{"compound": "Mg7CdO8", "space_group": "Pmmm", "method": "r2SCAN", "lowest zone-centre optic mode frequency (negative when imaginary) [1/cm]": 126.3, "mean κ_lat (T = 300 K) [W/mK]": 12.12, "isotropic average of the lattice thermal conductivity tensor at room temperature in the absence of isotopic disorder [W/mK]": 12.49}
{"compound": "CsPbCl₅", "space_group": "Immm", "method": "HSE06", "calculated minimum direct energy gap [eV]": 2.31, "calculated E_g (with SOC) [eV]": 2.24, "calculated min. direct gap (incl. SOC) [eV]": 2.34}
{"compound": "CaAg₂Au₄Ge", "space_group": "R3̄m", "method": "r2SCAN", "ε_2^inter(0.5 eV)": 43, "ε_2^inter(0.75 eV)": 48, "ε_2^inter(1 eV)": 42, "ε_2^inter(1.25 eV)": 45, "ε_2^inter(1.5 eV)": 39, "ε_2^inter(2 eV)": 20}
{"compound": "thallous tetrafluoroborate (TlBF₄)", "space_group": "Pnma", "system": "holes", "method": "r2SCAN + spin-orbit coupling", "maximum PF/τ at room temperature [×10¹⁰ W/(m K² s)]": 11, "maximum PF/τ at 600 K [×10¹⁰ W/(m K² s)]": 21, "maximum PF/τ at 900 K [×10¹⁰ W/(m K² s)]": 24}
{"compound": "SrSn₂S₄", "space_group": "Pnma", "method": "HSE06", "calculated E_g [eV]": 2.06}
{"compound": "CaF2", "space_group": "P42/mnm", "method": "r2SCAN", "elastic constant C11 [GPa]": 77.5, "elastic constant C12 [GPa]": 68.8, "elastic constant C13 [GPa]": 54.2, "elastic constant C33 [GPa]": 143, "elastic constant C44 [GPa]": 25.7, "elastic constant C66 [GPa]": 67.7}
{"compound": "Na2Ca3PaS6", "space_group": "C2/m", "method": "r2SCAN", "separation of the two highest valence bands in the VBM spin channel [eV]": 2.23, "energy spacing ΔE between the α- and β-spin valence-band tops [eV]": 2.17}
{"compound": "AgInGe₂O₆", "space_group": "C2/c", "method": "r2SCAN", "Ge 4s electron count per atom (filled states)": 0.6, "occupied Ge 4s band center relative to the valence band maximum [eV]": -8.80, "Ge 4p electron count per atom (filled states)": 1.0, "occupied Ge 4p band center relative to the valence band maximum [eV]": -5.60, "O 2p electron count per atom (filled states)": 5.0, "occupied O 2p band center relative to the valence band maximum [eV]": -4.00}
{"compound": "GeNb₂O₆", "space_group": "R3m", "method": "r2SCAN", "mean Bader effective charge Q_B of Ge [e]": 1.39, "mean Bader effective charge Q_B of Nb [e]": 2.87, "mean Bader effective charge Q_B of O [e]": -1.19}
{"compound": "CsKNa₂S₂", "space_group": "P4mm", "method": "r2SCAN+rVV10", "m_e* in the ab plane [m₀]": 0.32, "electron effective mass along the c axis [m₀]": 0.33}
{"compound": "K₂Cs₂SSe", "space_group": "P4mm", "method": "AK13", "extinction coefficient k at 193 nm": 0.910, "mean long-wavelength refractive index": 1.694}
{"compound": "bismuth copper selenium oxide (BiCuOSe)", "space_group": "P4/nmm", "method": "r2SCAN", "calculated E_g [eV]": 0.56, "experimental value": "band gap = 0.8 eV (ZrSiCuAs type, approximate)"}